compound & case & theory & mean lattice thermal conductivity in grains of 20 nm at 300 K by the Boltzmann equation in r2SCAN, with one element's mass changed [W/(m K)] \\
\hline
chalcopyrite magnesium germanium phosphide & temperature: 300, grain: 20, mass of: Ge, mass: 118.7 & Boltzmann equation in r2SCAN, with Ge's mass set to 118.7 & 3.64 \\
B20 osmium monosilicide & temperature: 300, grain: 20, mass of: Os, mass: 101.1 & Boltzmann equation in r2SCAN, with Os's mass set to 101.1 & 6.49 \\